| Crystal | Space group | Method | Result |
|---|---|---|---|
| FeMnGe | P-62m | DFT-r2SCAN | mean Bader basin volume (Mn) 11.3 Å³; mean Bader basin volume (Fe) 12.3 Å³; mean Bader basin volume (Ge) 15.7 Å³ |
| C14H11GdN2O11 | P-1 | r2SCAN+rVV10 | mean Bader basin volume (N) 12.6 Å³; mean Bader basin volume (H) 3.1 Å³; mean Bader basin volume (Gd) 13.9 Å³; mean Bader basin volume (C) 8.4 Å³; mean Bader basin volume (O) 15.8 Å³ |
| Ti10PdSb5 | I422 | DFT-r2SCAN | mean Bader basin volume (Ti) 12.7 Å³; mean Bader basin volume (Pd) 23.0 Å³; mean Bader basin volume (Sb) 28.0 Å³ |
| SnRhTi | Cm | DFT-r2SCAN | mean Bader basin volume (Ti) 11.2 Å³; mean Bader basin volume (Rh) 22.3 Å³; mean Bader basin volume (Sn) 22.0 Å³ |
| LuBaLiS3 | Cmcm | DFT-r2SCAN | mean Bader basin volume (Li) 3.2 Å³; mean Bader basin volume (Ba) 26.3 Å³; mean Bader basin volume (Lu) 13.9 Å³; mean Bader basin volume (S) 31.3 Å³ |
| C20H36N6NiS2 | P-1 | r2SCAN+rVV10 | mean Bader basin volume (N) 13.7 Å³; mean Bader basin volume (H) 5.8 Å³; mean Bader basin volume (Ni) 14.1 Å³; mean Bader basin volume (C) 8.5 Å³; mean Bader basin volume (S) 33.1 Å³ |
| Fr2SbI5 | I4mm | r2SCAN+rVV10 | mean Bader basin volume (Fr) 45.6 Å³; mean Bader basin volume (Sb) 26.9 Å³; mean Bader basin volume (I) 51.6 Å³ |
| CrMn3Na3Se8 | R-3m | DFT-r2SCAN | mean Bader basin volume (Na) 9.8 Å³; mean Bader basin volume (Mn) 10.9 Å³; mean Bader basin volume (Cr) 10.6 Å³; mean Bader basin volume (Se) 32.3 Å³ |
| BiLiAs2O7 | C2 | DFT-r2SCAN | mean Bader basin volume (Li) 3.4 Å³; mean Bader basin volume (Bi) 18.0 Å³; mean Bader basin volume (As) 7.7 Å³; mean Bader basin volume (O) 15.7 Å³ |
| BiIrMg | F-43m | DFT-r2SCAN | mean Bader basin volume (Mg) 6.4 Å³; mean Bader basin volume (Ir) 31.4 Å³; mean Bader basin volume (Bi) 27.6 Å³ |
| ordered WSe0.5S1.5 | Pm | r2SCAN+rVV10 | mean Bader basin volume (W) 13.1 Å³; mean Bader basin volume (Se) 23.0 Å³; mean Bader basin volume (S) 21.2 Å³ |
| ordered La3GeTe1.5S0.5 | C2/m | r2SCAN+rVV10 | mean Bader basin volume (La) 24.2 Å³; mean Bader basin volume (Ge) 36.8 Å³; mean Bader basin volume (Te) 42.4 Å³; mean Bader basin volume (S) 31.1 Å³ |
| IrAgCs2F6 | Fm-3m | DFT-r2SCAN | mean Bader basin volume (Cs) 31.5 Å³; mean Bader basin volume (Ag) 18.3 Å³; mean Bader basin volume (Ir) 13.7 Å³; mean Bader basin volume (F) 13.5 Å³ |
| Al2Au3La | Cmmm | DFT-r2SCAN | mean Bader basin volume (La) 21.8 Å³; mean Bader basin volume (Au) 24.9 Å³; mean Bader basin volume (Al) 11.4 Å³ |
| PmNaS2 | R-3m | DFT-r2SCAN | mean Bader basin volume (Na) 9.5 Å³; mean Bader basin volume (Pm) 18.3 Å³; mean Bader basin volume (S) 34.2 Å³ |
| Rh2MnZr3 | P4/mmm | DFT-r2SCAN | mean Bader basin volume (Zr) 14.8 Å³; mean Bader basin volume (Mn) 19.5 Å³; mean Bader basin volume (Rh) 22.0 Å³ |
| IrCs4H6 | R-3c | r2SCAN+rVV10 | mean Bader basin volume (Cs) 51.6 Å³; mean Bader basin volume (Ir) 20.3 Å³; mean Bader basin volume (H) 12.6 Å³ |
| Cs2NaAu3C6N6 | P63/mmc | DFT-r2SCAN | mean Bader basin volume (Cs) 38.3 Å³; mean Bader basin volume (Na) 8.4 Å³; mean Bader basin volume (Au) 29.7 Å³; mean Bader basin volume (C) 12.0 Å³; mean Bader basin volume (N) 20.9 Å³ |
| Pd2LaP | Cmcm | DFT-r2SCAN | mean Bader basin volume (La) 21.2 Å³; mean Bader basin volume (Pd) 20.2 Å³; mean Bader basin volume (P) 17.1 Å³ |
| Cu3Ni2Sr | Cmcm | DFT-r2SCAN | mean Bader basin volume (Sr) 18.8 Å³; mean Bader basin volume (Ni) 14.6 Å³; mean Bader basin volume (Cu) 15.5 Å³ |
| C18H16N4Pt | C2/c | r2SCAN+rVV10 | mean Bader basin volume (N) 17.9 Å³; mean Bader basin volume (H) 6.3 Å³; mean Bader basin volume (Pt) 16.5 Å³; mean Bader basin volume (C) 10.0 Å³ |
| CaNpP2O8 | C2 | r2SCAN+U | mean Bader basin volume (Ca) 12.2 Å³; mean Bader basin volume (Np) 16.0 Å³; mean Bader basin volume (P) 2.8 Å³; mean Bader basin volume (O) 14.9 Å³ |
| ScTiPt2 | Pmma | DFT-r2SCAN | mean Bader basin volume (Sc) 10.4 Å³; mean Bader basin volume (Ti) 9.5 Å³; mean Bader basin volume (Pt) 23.2 Å³ |
| Al2ZnNi2 | P-3m1 | DFT-r2SCAN | mean Bader basin volume (Ni) 19.5 Å³; mean Bader basin volume (Zn) 12.9 Å³; mean Bader basin volume (Al) 7.9 Å³ |
| SnLuLi | P63mc | DFT-r2SCAN | mean Bader basin volume (Li) 3.5 Å³; mean Bader basin volume (Lu) 18.0 Å³; mean Bader basin volume (Sn) 43.9 Å³ |
| Na3Ac2B3O9 | Amm2 | DFT-r2SCAN | mean Bader basin volume (Na) 9.2 Å³; mean Bader basin volume (Ac) 20.5 Å³; mean Bader basin volume (B) 1.7 Å³; mean Bader basin volume (O) 17.0 Å³ |
| Pt6Ge5 | P21/m | DFT-r2SCAN | mean Bader basin volume (Pt) 19.3 Å³; mean Bader basin volume (Ge) 13.3 Å³ |
| ZnAgBr3 | C2/m | r2SCAN+rVV10 | mean Bader basin volume (Ag) 21.9 Å³; mean Bader basin volume (Zn) 13.7 Å³; mean Bader basin volume (Br) 34.0 Å³ |
| ZnCu2SiSe3S | Cm | DFT-r2SCAN | mean Bader basin volume (Cu) 14.6 Å³; mean Bader basin volume (Zn) 14.3 Å³; mean Bader basin volume (Si) 8.5 Å³; mean Bader basin volume (Se) 28.4 Å³; mean Bader basin volume (S) 24.9 Å³ |
| MoSi2-type PdTi2 | - | DFT-r2SCAN | mean Bader basin volume (Pd) 21.6 Å³ |
| IrKP | P4/nmm | r2SCAN+rVV10 | mean Bader basin volume (K) 33.3 Å³; mean Bader basin volume (Ir) 19.0 Å³; mean Bader basin volume (P) 24.4 Å³ |
| C10H8Br2Cl2N2Pt | P-1 | r2SCAN+rVV10 | mean Bader basin volume (N) 11.4 Å³; mean Bader basin volume (H) 5.8 Å³; mean Bader basin volume (Pt) 20.8 Å³; mean Bader basin volume (C) 10.2 Å³; mean Bader basin volume (Br) 34.2 Å³; mean Bader basin volume (Cl) 29.5 Å³ |